{"compound": "B2 RhGa", "space_group": "Pm-3m, No. 221", "method": "PBEsol+DMFT", "largest lasting moment of a d shell in the paramagnet [μB]": 0.040, "largest instantaneous moment of a d shell [μB]": 1.173, "mass enhancement of the quasiparticles": 1.084}